Calculations on stannite-type Ag₂ZnSnS₄ (+1% biaxial strain in the (110) plane, other dimensions held) with HSE yield a lowest optical-branch frequency at the BZ center (negative for an imaginary mode) of 49.96 cm⁻¹.
Calculations on ScInSe₂ (space group P3̄m1) with LDA yield a lowest optical-branch frequency at the BZ center (negative for an imaginary mode) of 44.83 cm⁻¹.
In experiments on unstrained HfO2 (phase not stated), the electronic permittivity is 4 (refractive index squared) and the refractive index is 1.95 (infrared). Calculations on orthorhombic-II HfO₂ (-2% uniaxial strain along [010]) with GGA-PBEsol yield a lowest optical-branch frequency at the BZ center (negative for an imaginary mode) of 88.59 cm⁻¹, a direction-averaged optical dielectric constant of 5.792 and a directionally averaged long-wavelength refractive index of 2.406.
With PET-OMAD-S (machine-learned potential), we obtain for Ca₄Zn (space group I4/mmm) (on the lattice of Sr4Zn) a lowest optical-branch frequency at the BZ center (negative for an imaginary mode) of 47.13 cm⁻¹.
With rVV10, we obtain for Zr3Se4Te2 (space group P-3m1) a lowest optical-branch frequency at the BZ center (negative for an imaginary mode) of 20.45 cm⁻¹.
Calculations on brownmillerite Ba₂In₂O₅ with r²SCAN yield a lowest optical-branch frequency at the BZ center (negative for an imaginary mode) of 79.64 cm⁻¹, a direction-averaged optical dielectric constant of 4.164 and a directionally averaged long-wavelength refractive index of 2.041.
With r²SCAN, we obtain for KH₂N (space group P2₁/m) a lowest optical-branch frequency at the BZ center (negative for an imaginary mode) of 79.22 cm⁻¹, a direction-averaged optical dielectric constant of 2.544 and a directionally averaged long-wavelength refractive index of 1.595.
With PBEsol+D3(BJ), we obtain for RbCd₄P₂As (space group R3̄m) (+1.5% biaxial strain in the (0001) plane) a lowest optical-branch frequency at the BZ center (negative for an imaginary mode) of 33.47 cm⁻¹.
Calculations on YFe₂P₂ (space group I4/mmm) with PET-OMat-S (machine-learned potential) yield a lowest optical-branch frequency at the BZ center (negative for an imaginary mode) of 161.4 cm⁻¹.
With r²SCAN, we obtain for LuWF6 (space group Fm-3m) (remark: doubtful) a lowest optical-branch frequency at the BZ center (negative for an imaginary mode) of 42.82 cm⁻¹.
With MACE-MPA-0 (machine-learned potential), we obtain for Sc4GaC2Sb (space group P-6m2) a lowest optical-branch frequency at the BZ center (negative for an imaginary mode) of 58.78 cm⁻¹.
With GGA-PBEsol, we obtain for ScMgPt₂Al (space group I4̄m2) a lowest optical-branch frequency at the BZ center (negative for an imaginary mode) of 87.99 cm⁻¹.